DFT results

When LaPd3S4 (Pm-3n) is calculated with a calculation of the electrons' pair interaction (RPA screening on LDA's bands), the screened Coulomb interaction parameter μ is 0.37.